First-principles data

| Compound | Space group | Theory | Result |
|---|---|---|---|
| CaAu2Ge2 | I4/mmm, tetragonal | r²SCAN | worst-axis resistivity scaling figure of merit ρ_0 × λ 16.2 ×10⁻¹⁶ Ω m² |
| LaAg2In2 | I4/mmm | r²SCAN | worst-axis resistivity scaling figure of merit ρ_0 × λ 20.0 ×10⁻¹⁶ Ω m² |
| CePd2In | P63/mmc, hexagonal | r²SCAN | worst-axis resistivity scaling figure of merit ρ_0 × λ 24.7 ×10⁻¹⁶ Ω m² |
| YTi2Rh3 | P4/mmm, tetragonal | r²SCAN | worst-axis resistivity scaling figure of merit ρ_0 × λ 50.5 ×10⁻¹⁶ Ω m² |
| Ba3SnSb2O9 | P-3m1, trigonal | r²SCAN | worst-axis resistivity scaling figure of merit ρ_0 × λ 57.1 ×10⁻¹⁶ Ω m² |
| La3Pt4Zn7 | C2/m, monoclinic | r²SCAN | worst-axis resistivity scaling figure of merit ρ_0 × λ 28.4 ×10⁻¹⁶ Ω m² |
| CoPdIrO6 | P-31c, trigonal | r2SCAN+U | worst-axis resistivity scaling figure of merit ρ_0 × λ 764 ×10⁻¹⁶ Ω m²; spin polarization of the current 77 % |
| Y6RuPd5 | Cmmm, orthorhombic | r²SCAN | worst-axis resistivity scaling figure of merit ρ_0 × λ 13.1 ×10⁻¹⁶ Ω m² |